First-principles data

crystal, symmetry, method, result
CsVTeO6, "Ima2, orthorhombic", r²SCAN, unit cell volume 513.7 Å³; number of formula units Z 4; volume per atom 14.27 Å³
SrNi2P2, I4/mmm, rMS-RPBEl, unit cell volume 170.6 Å³; number of formula units Z 2; volume per atom 17.06 Å³
orthorhombic perovskite barium titanium oxide, -, MACE-MPA-0+D3(BJ) (machine-learned potential), unit cell volume 130.9 Å³; number of atoms in the cell 10
germanium diselenide (GeSe2), "C222, orthorhombic", r2SCAN+D3(BJ), unit cell volume (Z = 2) 156.4 Å³; volume per atom 26.07 Å³
Fe4TeSe5, P1, r²SCAN, unit cell volume 252.1 Å³; number of atoms in the cell 10
La2GaAl2Sn, "P-6m2, hexagonal", r²SCAN, unit cell volume 154.5 Å³; number of atoms in the cell 6
Y6InBiO2, "Fm-3m, cubic", LDA, unit cell volume 819.5 Å³; number of formula units Z 4
CaAgIn2, Cmcm, r²SCAN, unit cell volume 385.2 Å³; number of formula units Z 4
Mg3ZnO4, "P4/mmm, tetragonal", rigid-ion Morse (force field), unit cell volume (8 atoms) 75.28 Å³
AlB4N3P2, R3m, r²SCAN, "unit cell volume (hexagonal axes, Z = 3) 274.0 Å³"
Zr3VMoC5, "Cm, monoclinic", r²SCAN, unit cell volume (Z = 2) 232.7 Å³; volume per atom 11.64 Å³
B20 FeGe, P213, r²SCAN, unit cell volume 105.4 Å³; number of atoms in the cell 8
Na3BN2, "P21/c, monoclinic", r²SCAN, unit cell volume 326.2 Å³; number of atoms in the cell 24; volume per atom 13.59 Å³
Li2Se2SbPS2, "Pm, monoclinic", PET-MAD-S 1.6 (machine-learned potential), unit cell volume (Z = 3) 521.9 Å³
Zn4PSeSCl, "I-4, tetragonal", HSE, unit cell volume 352.3 Å³; number of atoms in the cell 16; volume per atom 22.02 Å³
RhCoRu2Ni2, "Cm, monoclinic", r²SCAN, unit cell volume (24 atoms) 295.4 Å³
RbSnBr3, Pm-3m, GGA-PBE, unit cell volume 201.7 Å³; number of atoms in the cell 5
zinc metagermanate ilmenite, -, SevenNet-l3i5 (machine-learned potential), "unit cell volume (hexagonal axes, 30 atoms) 310.2 Å³; volume per atom 10.34 Å³"
Li3BiTe4, Cmmm, GGA-PBEsol, unit cell volume 407.4 Å³; number of atoms in the cell 16; volume per atom 25.47 Å³
Pb3Nb2TiO9, "P-3m1, trigonal", GAM, unit cell volume 202.8 Å³; number of formula units Z 1
Ni3In, "P63/mmc, hexagonal", SevenNet-0 (machine-learned potential), unit cell volume 104.6 Å³; number of atoms in the cell 8
SrPdAg2In, "Imm2, orthorhombic", r²SCAN, unit cell volume (10 atoms) 231.2 Å³
VTiGe4, C2/m, HSE, unit cell volume 180.9 Å³; number of atoms in the cell 12; volume per atom 15.08 Å³
HgZnCd2S4, Amm2, Stillinger-Weber (force field), unit cell volume 377.7 Å³; number of atoms in the cell 16
strontium fluoride (SrF2), "P4/nmm, tetragonal", r²SCAN, unit cell volume (6 atoms) 90.16 Å³
ScSbSe, "I4/mmm, tetragonal", GGA-PBEsol, unit cell volume (12 atoms) 268.7 Å³
KGeNbO5, P-1, r²SCAN, unit cell volume (32 atoms) 433.6 Å³; volume per atom 13.55 Å³
ScMgAg2, "Fm-3m, cubic", r²SCAN, unit cell volume 301.8 Å³; number of formula units Z 4
fluorite-type cobalt disilicide, -, GGA-PBE, unit cell volume 155.1 Å³; number of atoms in the cell 12
MgZnO2, P-4m2, GGA-PBE, unit cell volume (4 atoms) 49.03 Å³
Ag2CdSiTe3S, "Cm, monoclinic", r2SCAN+rVV10, unit cell volume 453.9 Å³; number of atoms in the cell 16
Rh3AgZn4, "P4/mmm, tetragonal", r²SCAN, unit cell volume (8 atoms) 109.8 Å³; volume per atom 13.73 Å³